DFT results

compound; symmetry; method; result
Na₄Np₃ZrS₈; #166; r2SCAN meta-GGA; "energy above the ground-state hull 23 meV atom⁻¹; atomization energy per atom 4.78 eV/atom; electronic density of states at the Fermi level N(E_F) 0.17 per eV per atom; Sommerfeld constant without mass enhancement 6.4 mJ/(mol K²); theoretical density 5.21 g/cm^3; SOC-corrected formation energy -1.827 eV/atom"
Ag₃Sb₄S₈; #12; r2SCAN meta-GGA; "energy above the ground-state hull 107 meV atom⁻¹; atomization energy per atom 2.98 eV/atom; electronic density of states at the Fermi level N(E_F) 0.42 per eV per atom; Sommerfeld constant without mass enhancement 14.8 mJ/(mol K²); theoretical density 5.37 g/cm^3; SOC-corrected formation energy -0.147 eV/atom"
PdTeSe₄; #12; r²SCAN+rVV10; "energy above the ground-state hull 66 meV atom⁻¹; atomization energy per atom 3.06 eV/atom; electronic density of states at the Fermi level N(E_F) 0.20 per eV per atom; Sommerfeld constant without mass enhancement 2.88 mJ/(mol K²); theoretical density 6.29 g/cm^3; SOC-corrected formation energy -0.098 eV/atom"
RbGa2Br8; C2/m; r²SCAN+rVV10; "energy above the ground-state hull 80 meV atom⁻¹; atomization energy per atom 2.70 eV/atom; electronic density of states at the Fermi level N(E_F) 0.29 per eV per atom; Sommerfeld constant without mass enhancement 7.6 mJ/(mol K²); theoretical density 3.84 g/cm^3"
ScMn3Pt12; P4/mmm; r2SCAN meta-GGA; "energy above the ground-state hull 3 meV atom⁻¹; atomization energy per atom 5.78 eV/atom; electronic density of states at the Fermi level N(E_F) 0.75 per eV per atom; Sommerfeld constant without mass enhancement 28.3 mJ/(mol K²); theoretical density 17.48 g/cm^3; SOC-corrected formation energy -0.637 eV/atom"
Ta4GeC2N; P-6m2; r2SCAN meta-GGA; "energy above the ground-state hull 96 meV atom⁻¹; atomization energy per atom 7.66 eV/atom; electronic density of states at the Fermi level N(E_F) 0.32 per eV per atom; Sommerfeld constant without mass enhancement 6.08 mJ/(mol K²); theoretical density 13.73 g/cm^3; SOC-corrected formation energy -0.689 eV/atom"
La₅Ge₂Te₂; #64; r²SCAN+rVV10; "energy above the ground-state hull 58 meV atom⁻¹; atomization energy per atom 5.11 eV/atom; electronic density of states at the Fermi level N(E_F) 0.82 per eV per atom; Sommerfeld constant without mass enhancement 17.46 mJ/(mol K²); theoretical density 6.53 g/cm^3; SOC-corrected formation energy -1.300 eV/atom"
Hf₇B₄C₄; #71; r2SCAN meta-GGA; "energy above the ground-state hull 45 meV atom⁻¹; atomization energy per atom 7.65 eV/atom; electronic density of states at the Fermi level N(E_F) 0.15 per eV per atom; Sommerfeld constant without mass enhancement 5.2 mJ/(mol K²); theoretical density 12.19 g/cm^3; SOC-corrected formation energy -0.996 eV/atom"
La3NiRh2Sn3; P-62m; r2SCAN meta-GGA; "energy above the ground-state hull 0.0 meV atom⁻¹; atomization energy per atom 4.97 eV/atom; electronic density of states at the Fermi level N(E_F) 0.51 per eV per atom; Sommerfeld constant without mass enhancement 10.80 mJ/(mol K²); theoretical density 8.45 g/cm^3; SOC-corrected formation energy -0.848 eV/atom"
Cu₃Zn₅; #65; r2SCAN meta-GGA; "energy above the ground-state hull 43 meV atom⁻¹; atomization energy per atom 2.46 eV/atom; electronic density of states at the Fermi level N(E_F) 0.21 per eV per atom; Sommerfeld constant without mass enhancement 3.84 mJ/(mol K²); theoretical density 8.41 g/cm^3"
Ti₃AlN; #221; r2SCAN meta-GGA; "energy above the ground-state hull 55 meV atom⁻¹; atomization energy per atom 5.52 eV/atom; electronic density of states at the Fermi level N(E_F) 0.78 per eV per atom; Sommerfeld constant without mass enhancement 9.15 mJ/(mol K²); theoretical density 4.41 g/cm^3"
InMo₆Se₄S₄; #1; r2SCAN meta-GGA; "energy above the ground-state hull 15 meV atom⁻¹; atomization energy per atom 4.57 eV/atom; electronic density of states at the Fermi level N(E_F) 0.50 per eV per atom; Sommerfeld constant without mass enhancement 17.7 mJ/(mol K²); theoretical density 6.24 g/cm^3"
Sc₂US₄; #63; r2SCAN meta-GGA; "energy above the ground-state hull 18 meV atom⁻¹; atomization energy per atom 5.72 eV/atom; electronic density of states at the Fermi level N(E_F) 0.31 per eV per atom; Sommerfeld constant without mass enhancement 5.18 mJ/(mol K²); theoretical density 5.23 g/cm^3; SOC-corrected formation energy -2.086 eV/atom"
SrCrC; #129; r²SCAN+rVV10; "energy above the ground-state hull 135 meV atom⁻¹; atomization energy per atom 4.44 eV/atom; electronic density of states at the Fermi level N(E_F) 0.39 per eV per atom; Sommerfeld constant without mass enhancement 2.79 mJ/(mol K²); theoretical density 4.25 g/cm^3"
La₄PdAl; #11; r2SCAN meta-GGA; "energy above the ground-state hull 53 meV atom⁻¹; atomization energy per atom 4.31 eV/atom; electronic density of states at the Fermi level N(E_F) 1.00 per eV per atom; Sommerfeld constant without mass enhancement 14.10 mJ/(mol K²); theoretical density 6.46 g/cm^3"
Hf₄NiP; #124; r2SCAN meta-GGA; "energy above the ground-state hull 64 meV atom⁻¹; atomization energy per atom 6.26 eV/atom; electronic density of states at the Fermi level N(E_F) 0.74 per eV per atom; Sommerfeld constant without mass enhancement 10.50 mJ/(mol K²); theoretical density 12.5 g/cm^3; SOC-corrected formation energy -0.680 eV/atom"